With DFT-r2SCAN, we obtain for Ca2ZrTiO6 in P21/c, no. 14 an electronic permittivity of 4.85, an ionic permittivity of 55.8, a refractive index of 2.20, a birefringence of 0.018, a reflectance below the gap of 0.141 and an electronic polarisability of 16.1 Å³ per formula unit.

Calculations on Y4Al2O9 in P21/c with DFT-HSE06 yield an electronic permittivity of 3.29, a refractive index of 1.81, a birefringence of 0.030, a reflectance below the gap of 0.084 and an electronic polarisability of 20.9 Å³ per formula unit. As measured, Y4Al2O9 (phase not stated) has a refractive index of 1.76 (sputtered film, middle of transparent range).

With DFT-HSE06, we obtain for potassium silver trifluoride in Pnma, no. 62 an electronic permittivity of 3.23, a refractive index of 1.80, a birefringence of 0.233, a reflectance below the gap of 0.081 and an electronic polarisability of 8.18 Å³ per formula unit.

With DFT-HSE06, we obtain for Mg2In2Se5 in P-3m1 an electronic permittivity of 6.16, a refractive index of 2.48, a birefringence of 0.059, a reflectance below the gap of 0.181 and an electronic polarisability of 34.7 Å³ per formula unit.

Calculations on CaIrO3-type aluminium oxide in Cmcm, no. 63 with DFT-r2SCAN yield an electronic permittivity of 3.28, an ionic permittivity of 48.8, a refractive index of 1.81, a birefringence of 0.021, a reflectance below the gap of 0.083 and an electronic polarisability of 4.22 Å³ per formula unit. When Al2O3 (corundum, R-3c) is measured, the size of the birefringence is 0.008 (single crystal, visible). When Al2O3 (phase not stated) is measured, the electronic permittivity is 3.13. When Al2O3 (sapphire, R-3c) is measured, the refractive index is 1.755 (single crystal, at 1010 nm, slightly birefringent).

With r2SCAN+U and HSE06, we obtain for ZnFeCrO4 spinel in Imma, no. 74 an electronic permittivity of 4.58, an ionic permittivity of 7.55, a refractive index of 2.14, a birefringence of 0.007, a reflectance below the gap of 0.132 and an electronic polarisability of 9.58 Å³ per formula unit.

Calculations on MnZrSe3 in P21/m, no. 11 with DFT-HSE06 yield an electronic permittivity of 10.2, a refractive index of 3.20, a birefringence of 0.548, a reflectance below the gap of 0.274 and an electronic polarisability of 21.0 Å³ per formula unit.

Calculations on CoCr2Se3S in Cm, no. 8 with DFT-HSE06 yield an electronic permittivity of 10.9, a refractive index of 3.31, a birefringence of 0.302, a reflectance below the gap of 0.287 and an electronic polarisability of 23.6 Å³ per formula unit.

With DFT-r2SCAN, we obtain for Mg2TaN3 in Cmc21, no. 36 an electronic permittivity of 4.89, an ionic permittivity of 4.37, a refractive index of 2.21, a birefringence of 0.083, a reflectance below the gap of 0.142 and an electronic polarisability of 10.7 Å³ per formula unit.

Calculations on Hf2RuPdSb2 in I-42d with DFT-r2SCAN yield an electronic permittivity of 16.1, an ionic permittivity of 6.65, a refractive index of 4.01, a birefringence of 0.023, a reflectance below the gap of 0.361 and an electronic polarisability of 24.9 Å³ per formula unit.

With r2SCAN and r2SCAN+rVV10, we obtain for Mg3CdSe4 in P-43m an electronic permittivity of 4.69, an ionic permittivity of 2.59, a refractive index of 2.17, a birefringence of 0.000, a reflectance below the gap of 0.136 and an electronic polarisability of 28.0 Å³ per formula unit.

With DFT-HSE06, we obtain for strontium monoaluminate in C2, no. 5 an electronic permittivity of 2.68, a refractive index of 1.64, a birefringence of 0.022, a reflectance below the gap of 0.058 and an electronic polarisability of 8.26 Å³ per formula unit. Experimentally, SrAl2O4 (P21) has a refractive index of 1.649 (at 589 nm, least principal value).

With DFT-HSE06, we obtain for CuC3NH4I in P-1 an electronic permittivity of 3.75, a refractive index of 1.94, a birefringence of 0.204, a reflectance below the gap of 0.102 and an electronic polarisability of 14.1 Å³ per formula unit.

With DFT-r2SCAN, we obtain for lithium hexafluorophosphate in R-3, no. 148 an electronic permittivity of 1.88, an ionic permittivity of 3.13, a refractive index of 1.37, a birefringence of 0.000, a reflectance below the gap of 0.025 and an electronic polarisability of 4.64 Å³ per formula unit.

With HSEsol, we obtain for rocksalt rubidium iodide in Fm-3m, no. 225 an electronic permittivity of 2.70. Measurements on it find an electronic permittivity of 2.6 (square of refractive index).

Calculations on KLaGeS4 in P21, no. 4 with DFT-HSE06 yield an electronic permittivity of 4.37, a refractive index of 2.09, a birefringence of 0.249, a reflectance below the gap of 0.125 and an electronic polarisability of 23.2 Å³ per formula unit.

With DFT-r2SCAN, we obtain for LaVN3 in P1, no. 1 an electronic permittivity of 10.4, an ionic permittivity of 16.8, a refractive index of 3.22, a birefringence of 0.442, a reflectance below the gap of 0.277 and an electronic polarisability of 11.6 Å³ per formula unit.

Calculations on Ba3Ta2VO9 in P-3m1, no. 164 with DFT-HSE06 yield an electronic permittivity of 5.06, a refractive index of 2.25, a birefringence of 0.000, a reflectance below the gap of 0.148 and an electronic polarisability of 28.3 Å³ per formula unit.

With DFT-HSE06, we obtain for Bi3(TeO6)(BO3) in P63, no. 173 an electronic permittivity of 4.52, a refractive index of 2.13, a birefringence of 0.003, a reflectance below the gap of 0.130 and an electronic polarisability of 25.4 Å³ per formula unit.

With DFT-r2SCAN, we obtain for lanthanum orthoniobate in Cmc21, no. 36 an electronic permittivity of 5.01, a refractive index of 2.24, a birefringence of 0.094, a reflectance below the gap of 0.146, an electronic polarisability of 11.2 Å³ per formula unit and a highest polar longitudinal frequency of 838 cm-1. In the lab, LaNbO4 (C2/c) shows a refractive index of 2.105 (at 589 nm, middle principal value).

With DFT-HSE06, we obtain for SrCaAg2P2 in P-3m1 an electronic permittivity of 10.3, a refractive index of 3.21, a birefringence of 0.475, a reflectance below the gap of 0.275 and an electronic polarisability of 23.9 Å³ per formula unit.

With DFT-HSE06, we obtain for Ba3Rh2MoO9 in P63/mmc, no. 194 an electronic permittivity of 6.06, a refractive index of 2.46, a birefringence of 0.152, a reflectance below the gap of 0.178 and an electronic polarisability of 30.4 Å³ per formula unit.

Calculations on Au3InTiTe4 in P-43m, no. 215 with r2SCAN and r2SCAN+rVV10 yield an electronic permittivity of 12.7, an ionic permittivity of 2.71, a refractive index of 3.57, a birefringence of 0.000, a reflectance below the gap of 0.316 and an electronic polarisability of 52.9 Å³ per formula unit.

With r2SCANh, we obtain for PbSb2O6-type SrSb2O6 in P-31m an electronic permittivity of 3.13, a lowest optical vibration at Γ of 127 cm⁻¹ and a highest vibration at Γ, with the longitudinal shift of 711 cm⁻¹.